First-principles data

Rb3Ba2USe6 (space group C2/m) | r2SCAN+rVV10 shifted to the HSE06 gap | refractive index extrapolated to infinite wavelength: 2.18 | electronic contribution to the dielectric constant: 4.74 | 589 nm refractive index: 2.37 | double refraction at long wavelengths: 0.076 | birefringence at a wavelength of 589 nm: 0.114 | photon energy hν at the 1 per micron onset of direct absorption: 2.42 eV
I4/mcm Mo2B(001) on Fm-3m Ni(100) | r2SCAN+rVV10 | work of separation per unit area: 6.29 J m-2 | minimum distance across the interface d_min: 2.09 Å | contact potential difference: 0.03 eV
a-Hf₀.₆₂Si₀.₂₆Y₀.₁₂O₀.₉₇N₀.₆₄₇ | DFT-r2SCAN (remark: a learned potential made the glass) | dielectric constant κ (static): 17.366
barium gold selenide Ba₄AuSe₃ (space group No. 47) | DFT-HSE06 | calculated energy band gap: 0.00 eV
γ-tellurium(IV) oxide | DFT-r2SCAN (remark: signs depend on the cell's orientation) | e14 component of the piezoelectric stress tensor: -0.15 C m⁻² | e25 component of the piezoelectric stress tensor: 0.53 C m⁻² | e36 component of the piezoelectric stress tensor: 0.02 C m⁻²
lead copper oxide PbCu₂O₂ (space group No. 15) | the study of doping limits (r2SCAN, against HSE06's band edges) | VBM-referenced Fermi energy at the hole-doping limit: -0.38 eV | n-type Fermi-level limit below E_C: -0.16 eV
VMo₁₅ intermetallic (space group No. 65) | DFT-r2SCAN | enthalpy of formation: -0.03 eV atom⁻¹
LaAuIn intermetallic (space group No. 62) | DFT-r2SCAN | enthalpy of formation: -0.83 eV atom⁻¹
a-(HfO₂)₀.₆(ZrO₂)₀.₄ | DFT-r2SCAN (remark: a learned potential made the glass) | dielectric constant κ (static): 21.412
ordered YSb₀.₂₅As₀.₅P₀.₂₅ (space group No. 10) | r2SCAN+rVV10 | wavelength at the reflectance minimum: 420 nm | dip reflectance: 34 %
Pu₂Ni₁₇ intermetallic (space group No. 194) | DFT-r2SCAN | 6d-projected local density of states at the Fermi level per eV per plutonium atom: 0.27 | 5f-projected local density of states at the Fermi level per eV per plutonium atom: 2.57 | 3d-projected local density of states at the Fermi level per eV per nickel atom: 1.08
CoAl₃ intermetallic (space group No. 12) | DFT-r2SCAN | G-modulus: 91.6 GPa | Young modulus: 223 GPa | lateral contraction ratio ν: 0.22 | crystal density: 4.07 g/cm³ | modulus of hydrostatic compression: 130 GPa | universal anisotropy index A^U: 0.09
Tl2InGaSe4 (space group I-4) | r2SCAN + SOC | hole-band spin splitting: 2 meV | conduction-electron spin splitting: 260 meV
strontium bismuth selenide Sr₂Bi₂Se₅ (space group No. 164) | r2SCAN shifted to the HSE06 gap + SOC | calculated absorption threshold measured from the band-gap energy: 0.07 eV | photon energy hν at the 10 per micron onset of direct absorption: 1.67 eV | direct absorption coefficient at 589 nm: 19 per μm | photovoltaic efficiency limit of a 0.5 μm film from direct optical transitions: 19.3 %
stannite AZTS, aluminum substituting for zinc, in the growth that favours it most | r2SCAN with HSE06 band edges | charge-state +1 formation energy (E_F at the VB maximum): -0.39 eV | charge-state 0 formation energy (E_F at the VB maximum): 0.93 eV | charge-state -1 formation energy (E_F at the VB maximum): 2.78 eV
cadmium indium iodide CdIn₄I₆ (space group No. 128) | r2SCAN+rVV10 | ΔE_hull: 3 meV per atom | energy of cohesion: 2.45 eV atom⁻¹ | crystal density: 5.66 g/cm³ | ΔE_f with SOC: -0.554 eV atom⁻¹